Simulation summary

Mg$_2$Hf$_2$Ti (No. 139); r2SCAN; energy above hull 33 meV/atom; cohesive energy 4.14 eV/atom; states at Fermi level 0.65 per eV per atom; unenhanced Sommerfeld coefficient 7.65 mJ/(mol K²); density 7.09 g/cm³; formation energy with spin-orbit coupling 0.024 eV/atom
Ca4ZnIn (C2/c); r2SCAN; energy above hull 60 meV/atom; cohesive energy 2.32 eV/atom; states at Fermi level 0.53 per eV per atom; unenhanced Sommerfeld coefficient 7.56 mJ/(mol K²); density 2.97 g/cm³
Ruddlesden–Popper Na$_2$Eu$_2$Ti$_3$O$_{10}$; r2SCAN; energy above hull 59 meV/atom; cohesive energy 5.94 eV/atom; states at Fermi level 0.36 per eV per atom; unenhanced Sommerfeld coefficient 14.4 mJ/(mol K²); density 5.26 g/cm³
CaSb (No. 194); PBEsol; entropy at 298.15 K 82.04 J/(mol K)